Computed values

According to hybrid DFT (HSE06), trigonal Cs2ReF6 (space group P-3m1) has a maximum local spin moment of 1.529 Bohr magnetons.
At the DFT (r2SCAN) level, monoclinic alite (Ca3SiO5) (space group Cm) shows an electron occupation of the 3p subshell per silicon atom of 0.9, a VBM-referenced center of mass of the occupied Si 3p partial DOS of -3.98 eV, an electron occupation of the 2p subshell per oxygen atom of 5.3 and a VBM-referenced center of mass of the occupied O 2p partial DOS of -2.08 eV.
At the DFT (r2SCAN) level, triclinic Bi5SbO8S (space group P1) shows a hole conductivity effective mass (directional harmonic mean) of 2.067 m_0, a modulus of rigidity (Hill average) of 19.57 GPa, an isotropic Young's modulus in the Voigt–Reuss–Hill (VRH) scheme of 45.56 GPa, a max. Γ phonon freq. (computed cell) of 665.6 cm^-1, a Voigt-Reuss-Hill Poisson ratio ν_VRH of 0.164 and a longitudinal wave speed cL in a polycrystal of 2.511 km/s.
According to SCAN, cubic MgLaCuZn (space group F-43m) has a density of states within about 0.2 eV of the Fermi energy of 0.490 states/eV per atom and an average Fermi velocity of 4.641 10⁵ m/s.
At the r2SCAN + spin-orbit coupling level, free carriers (electrons) in orthorhombic CuInSeS (space group I212121) (remark: The undoped crystal's own electrons and holes change the coefficient by 10 μV/K or more up to 10¹⁸ per cm³ at 600 K and up to 10¹⁹ at 900 K, and the second set's often at heavier doping and lower temperature too. Those values hang on the gap, and on giving electrons and holes the same relaxation time. r2SCAN usually makes a gap too narrow. HSE06 gives these bands a gap of 0.97 eV) shows a Seebeck coefficient (1e+18 cm⁻³ doping, 300 K) of -145 μV/K and a Seebeck coefficient (1e+19 cm⁻³ doping, 300 K) of -54 μV/K.
At the r2SCAN+U level, CeEuAl3O7 (space group Cmm2) shows an E_above_hull of 0.0 meV per atom and a crystallographic density Dx of 5.00 g/cm^3.
According to r2SCAN+rVV10 shifted to the HSE06 gap, tetragonal Rb3Hg2Br5Cl2 (space group I4/mmm) has an index of refraction at 589 nm for light polarized perpendicular to the c-axis of 2.20 and an index of refraction along c at a wavelength of 589 nm of 2.19.
At the DFT (r2SCAN) level, hexagonal Y3Mg3PdCuAg (space group P-6) shows an average atomic basin volume of yttrium from Bader analysis of 18.0 Å^3, an average atomic basin volume of magnesium from Bader analysis of 9.2 Å^3, an average atomic basin volume of palladium from Bader analysis of 39.0 Å^3, an average atomic basin volume of copper from Bader analysis of 40.1 Å^3 and an average atomic basin volume of silver from Bader analysis of 38.7 Å^3.